monoclinic indium monoselenide by DFT-LDA -> cell volume V (Z = 4) 199.6 Å³
nickel hafnium sulfide NiHfS₂ (P3̄m1) by r2SCAN+rVV10 -> cell volume V 136.2 Å³, number of atoms in the cell 8, volume per atom 17.02 Å³
NbSiSb (P4/nmm) by DFT (PBEsol) -> cell volume V 107.3 Å³, number of atoms in the cell 6
K2Ba2SbBi (P4mm) by SCAN+rVV10 -> cell volume V (Z = 1) 293.6 Å³
Ba₂Ag₂Zn intermetallic (C2/m) by DFT (r2SCAN) -> cell volume V (20 atoms) 639.4 Å³
lithium sodium carbonate (P6₃/mmc) by DFT (PBEsol) -> cell volume V 143.0 Å³, number of atoms in the cell 12, volume per atom 11.92 Å³
bismuth scandium selenide BiSc₆Se₄ (Cmcm) by DFT (r2SCAN) -> cell volume V (Z = 4) 955.2 Å³
Na2CoAlO4 (P2/m) by r2SCAN+rVV10 -> cell volume V (8 atoms) 74.00 Å³
ThSbSe (P4/nmm) by DFT (r2SCAN) -> cell volume V 161.5 Å³, number of atoms in the cell 6
W₃Se₄Te₂ (P3̄m1) by r2SCAN+rVV10 -> cell volume V 201.6 Å³, number of atoms in the cell 9
scandium gallium nitride Sc₃GaN₄ (I4/mmm) by PET-OMAD-S (machine-learned potential) -> cell volume V (16 atoms) 172.4 Å³
hcp vanadium (P6₃/mmc) by DFT (r2SCAN) -> cell volume V (2 atoms) 27.26 Å³
rubidium potassium beryllium bromide RbKBeBr₄ (P2₁/m) by r2SCAN+rVV10 -> cell volume V (14 atoms) 427.3 Å³
HfSnGe₂O₈ (P2/m) by DFT (r2SCAN) -> cell volume V 129.7 Å³, number of atoms in the cell 12
calcium copper oxide CaCuO₂ (Cmmm) by MACE-MPA-0 (machine-learned potential) -> cell volume V 193.2 Å³, number of atoms in the cell 16
europium copper antimonide EuCuSb (P6₃/mmc) by DFT (r2SCAN) -> cell volume V (6 atoms) 147.9 Å³, volume per atom 24.65 Å³
AlBN₂ (Pc) by DFT (PBEsol) -> cell volume V (Z = 2) 71.86 Å³, volume per atom 8.982 Å³
Pb2AlNbO6 (Fm-3m) by DFT (PBEsol) -> cell volume V (40 atoms) 479.1 Å³
TmSF (P6₃/mmc) by DFT (r2SCAN) -> cell volume V (12 atoms) 224.3 Å³
Ag2NiGeO4 (P2/m) by r2SCAN+U -> cell volume V (Z = 1) 94.88 Å³, volume per atom 11.86 Å³
Ag2CdSnSTe3 (Cm) by PET-OMat-S (machine-learned potential) -> cell volume V (Z = 2) 514.7 Å³, volume per atom 32.17 Å³
lanthanum manganese cobalt phosphide La₂MnCo₃P₄ (P4̄m2) by DFT (r2SCAN) -> cell volume V 150.6 Å³, number of formula units Z 1
Cs3KRb2S6 (Imm2) by DFT (r2SCAN) -> cell volume V 958.4 Å³, number of atoms in the cell 24, volume per atom 39.93 Å³
BaTe2F10 (C2/c) by r2SCAN+rVV10 -> cell volume V 766.0 Å³, number of atoms in the cell 52, volume per atom 14.73 Å³
nickel(II) sulfide (P6₃/mmc) by PET-OMat-S (machine-learned potential) -> cell volume V 184.7 Å³, number of formula units Z 6
strontium calcium sulfide SrCaS₂ (R3̄m) by DFT (PBE) -> cell volume V (hexagonal axes) 307.3 Å³, number of formula units Z 3
Mg₅Sn₂ intermetallic (Ibam) by DFT (PBEsol) -> cell volume V (28 atoms) 643.6 Å³
potassium lead bismuth chloride KPb₂BiCl₈ (P2/m) by r2SCAN+rVV10 -> cell volume V 379.3 Å³, number of atoms in the cell 12
filled skutterudite CaOs4Sb12 (Im-3) by DFT (r2SCAN) -> cell volume V 822.8 Å³, number of formula units Z 2, volume per atom 24.20 Å³
Rb2CuTlF6 (Fm-3m) by MACE-MPA-0 (machine-learned potential) -> cell volume V (Z = 4) 701.1 Å³, volume per atom 17.53 Å³
thallium aluminum chloride Tl₂AlCl₉ (C222₁) by DFT (r2SCAN) -> cell volume V 1519 Å³, number of atoms in the cell 48
yttrium gallium aluminum nitride YGaAl₂N₄ (C2/m) by hybrid DFT (HSE06) -> cell volume V 162.2 Å³, number of formula units Z 2, volume per atom 10.14 Å³